First-principles data

When Mn6NiBi2 (P-62m, no. 189) is calculated with PBEsol (remark: not the ground state), the magnetic moment per formula unit is 20.32 μB.
When FeAuBrCl3 (P1, no. 1) is calculated with r²SCAN+U+rVV10, the magnetic moment per formula unit is 0.00 μB.
When Hf3Os (Immm, no. 71) is calculated with r2SCAN, the magnetic moment per formula unit is 0.00 μB.
When LaCe3In2Ge4 (Amm2) is calculated with r2SCAN (remark: another spin order may be lower), the magnetic moment per formula unit is 2.88 μB.
When GdPaZr6O16 (P1, no. 1) is calculated with r2SCAN (remark: the magnetic order is undecided), the magnetic moment per formula unit is 7.00 μB.
We ran r2SCAN on Zr2Mn3Au (P63/mmc, no. 194) and found that its magnetic moment per formula unit is 7.73 μB.
We ran r2SCAN on DyMoB4 (Pbam, no. 55) (remark: 4f moments left out) and found that its magnetic moment per formula unit is 0.00 μB.
We ran PBEsol on Pr2Co3CuB4 (C222, no. 21) (remark: another spin order may be lower) and found that its magnetic moment per formula unit is 4.34 μB.
When KTaSb2O6 (Pmm2, no. 25) is calculated with r2SCAN, the magnetic moment per formula unit is 0.00 μB.
We ran r²SCAN+U on AuVMoO6 (P21/m, no. 11) and found that its magnetic moment per formula unit is 0.00 μB.
When Cs3Pb2NpS6 (C2/m, no. 12) is calculated with r²SCAN+rVV10, the magnetic moment per formula unit is 0.00 μB.
When Ni3Ir (Imm2) is calculated with r2SCAN, the magnetic moment per formula unit is 2.6 μB.
We ran PBE0 on Ca16BiSi7O31F (Pm) and found that its magnetic moment per formula unit is 0.00 μB.
We ran r2SCAN on Hg2Ge2As3P (C2, no. 5) and found that its magnetic moment per formula unit is 0.00 μB.
We ran r2SCAN on BiMnO4 (I41/amd, no. 141) and found that its magnetic moment per formula unit is 0.00 μB.
When KSi2O3N (P21, no. 4) is calculated with r2SCAN, the magnetic moment per formula unit is 0.00 μB.
We ran PBE on CaMg(TeO3)2 (P3m1, no. 156) and found that its magnetic moment per formula unit is 0.00 μB.
We ran HSE06 on potassium tellurate(IV) (P-3, no. 147) and found that its magnetic moment per formula unit is 0.00 μB.
When CrV3O4 (Fmm2) is calculated with r²SCAN+rVV10 (remark: the magnetic order is undecided), the magnetic moment per formula unit is 0.00 μB.
We ran LDA on MnZnCr3AlSe8 (R3m, no. 160) (remark: another spin order may be lower) and found that its magnetic moment per formula unit is 14.0 μB.
We ran r2SCAN on Y2MoO6 (P2/c) and found that its magnetic moment per formula unit is 0.00 μB.
When NaCuMn3Se4 (Cmme, no. 67) is calculated with r2SCAN, the magnetic moment per formula unit is 0.00 μB.
We ran r2SCAN on Co4Ge (I4/m, no. 87) and found that its magnetic moment per formula unit is 6.94 μB.
When Mg2Ga2O5 (C2/m, no. 12) is calculated with r2SCAN, the magnetic moment per formula unit is 0.00 μB.
We ran PBEsol on Ta2SiTe2 (R3m, no. 160) and found that its magnetic moment per formula unit is 0.00 μB.
When NbCo5 (Cmmm, no. 65) is calculated with SCAN+rVV10, the magnetic moment per formula unit is 6.59 μB.
When BaMn2BiAs (I4mm, no. 107) is calculated with WC (remark: not the ground state), the magnetic moment per formula unit is 4.29 μB.
When Y4VP2Se (P2/m) is calculated with PBEsol+SOC (remark: another spin order may be lower), the magnetic moment per formula unit is 3.90 μB.
We ran r²SCAN+rVV10 on Cs4NaBiNbO3 (Cmc21, no. 36) and found that its magnetic moment per formula unit is 0.00 μB.
When TiGa3O6 (R3, no. 146) is calculated with RPBE (remark: another spin order may be lower), the magnetic moment per formula unit is 0.95 μB.
When La2CoHfO6 (P4/mmm) is calculated with AM05, the magnetic moment per formula unit is 0.44 μB.
We ran r²SCAN+rVV10 on BaOs2Sb2 (I4/mmm) and found that its magnetic moment per formula unit is 0.00 μB.